## tetragonal TiPtAl5 (space group #123)
DFT-HSE06 results
cell volume: 114.2 Å³
number of atoms in the cell: 7

## cubic LiAlNi4Se8 (space group #216)
SevenNet-l3i5 (machine-learned potential) results
volume of the conventional unit cell (Z = 4): 1090 Å³

## cubic HfZrRh4 (space group #216)
DFT-HSE06 results
volume of the conventional unit cell: 386.2 Å³
number of formula units Z: 4

## rhombohedral Y2O3 (space group #167)
DFT-r2SCAN results
cell volume V (hexagonal axes): 436.8 Å³
number of atoms in the cell: 30

## L12 ScAl3 (space group #221)
SevenNet-0 (machine-learned potential) results
cell volume (Z = 1): 69.86 Å³

## cubic ZrSiO4 (space group #216)
DFT-r2SCAN results
unit-cell volume: 560.5 Å³
number of atoms in the cell: 24

## rhombohedral ordered Hg0.4Zn0.6Se (space group #160)
Stillinger-Weber (force field) results
cell volume V (hexagonal axes): 743.1 Å³
number of atoms in the cell: 30

## VTiCN (space group P2/m)
PET-OMat-S (machine-learned potential) results
volume of the conventional unit cell: 75.02 Å³
number of atoms in the cell: 8
volume per atom: 9.377 Å³

## cubic Ba3TlH (space group #221)
DFT-r2SCAN results
cell volume (5 atoms): 177.0 Å³
volume per atom: 35.40 Å³

## ScRuRhSb (space group P4/nmm)
DFT-r2SCAN results
volume of the unit cell (Z = 2): 129.9 Å³

## orthorhombic I (space group #71)
DFT-PBE results
cell volume (2 atoms): 102.4 Å³
volume per atom: 51.21 Å³

## orthorhombic In2AlN3 (space group #36)
PET-OMat-S (machine-learned potential) results
volume of the unit cell (24 atoms): 335.6 Å³
volume per atom: 13.98 Å³

## monoclinic La8Ni3CoO16 (space group #10)
r2SCAN+U results
cell volume V: 384.2 Å³
number of formula units Z: 1
volume per atom: 13.72 Å³

## rhombohedral TlBiS2 (space group #166)
DFT (LDA) results
unit cell volume (hexagonal axes, 12 atoms): 308.8 Å³

## cubic TiTaWAl (space group #216)
DFT (LDA) results
unit cell volume (Z = 4): 250.8 Å³

## tetragonal W5Mn3 (space group #123)
PET-OMat-S (machine-learned potential) results
unit cell volume: 114.9 Å³
number of atoms in the cell: 8